Calculated properties

EuFeOSe in Cmc21 was studied in r2SCAN meta-GGA, where its formation energy equals -1.82 eV/atom.

Within r2SCAN meta-GGA, Tc2CsF11 in Ibam, No. 72 is found to have a formation energy of -2.47 eV/atom.

Rb3CuPd2F9 in C2/m was studied in r2SCAN+U, where its formation energy equals -2.23 eV/atom.

LaNi2O5N in P21, No. 4 was studied in r2SCAN+U, where its formation energy equals -1.65 eV/atom.

Within r2SCAN+rVV10, K2CuBr5 in I4mm is found to have a formation energy of -1.12 eV/atom.

SnMgO3 in C2/m, No. 12 was studied in SCAN (remark: doubtful: it includes the strain energy of another functional's geometry), where its formation energy equals -2.28 eV/atom.

ZnAu12Cu3 in P4/mmm, No. 123 was studied in r2SCAN meta-GGA, where its formation energy equals -0.05 eV/atom.

ordered SrLuCuSe1.5S1.5 in Cm, No. 8 was studied in GGA-PBEsol, where its formation energy equals -1.63 eV/atom.

ordered Mg0.2Hg0.2Zn0.6S in R3m, No. 160 was studied in GGA-PBEsol, where its formation energy equals -0.80 eV/atom.

GdB in Cmcm, No. 63 was studied in r2SCAN meta-GGA, where its formation energy equals -0.42 eV/atom.

Within r2SCAN meta-GGA, BaCa3Ge8 in R32 is found to have a formation energy of -0.45 eV/atom.

Within DFT-LDA, Ga3In3NPSb4 in Pmm2, No. 25 (remark: doubtful: it includes the strain energy of another functional's geometry) is found to have a formation energy of -0.03 eV/atom.

A 2D slab of ReMoS3Te in Pm, No. 6 (1L) was studied in rVV10, where its formation energy equals -0.37 eV/atom.

IrMnCrV in F-43m, No. 216 was studied in r2SCAN meta-GGA, where its formation energy equals -0.33 eV/atom.

Within r2SCAN meta-GGA, Mn6SiB2 in Immm, No. 71 is found to have a formation energy of -0.24 eV/atom.

Within r2SCAN meta-GGA, AuPdMn2 in I4/mmm, No. 139 is found to have a formation energy of -0.43 eV/atom.

AlGeS in R-3m, No. 166 was studied in HSE06 hybrid DFT, where its formation energy equals -0.65 eV/atom.

Within r2SCAN meta-GGA, Ga2BaSb2O7 in R32, No. 155 is found to have a formation energy of -2.03 eV/atom.

Within r2SCAN meta-GGA, Zn3CuTi12 in P4/mmm, No. 123 is found to have a formation energy of -0.07 eV/atom.

PbSiCl6 in Fm-3m, No. 225 was studied in r2SCAN meta-GGA, where its formation energy equals -1.09 eV/atom.

Sr2Sn in Pnma was studied in optB88-vdW, where its formation energy equals -0.71 eV/atom.

Au2PtIn3 in P4/mmm, No. 123 was studied in OFR2, where its formation energy equals -0.21 eV/atom.

Within r2SCAN meta-GGA, FeMn2B2 in P4/mbm, No. 127 is found to have a formation energy of -0.34 eV/atom.

CsGeH3 in R3m, No. 160 was studied in RPA@r2SCAN (remark: doubtful: it includes the strain energy of another functional's geometry), where its formation energy equals -0.16 eV/atom.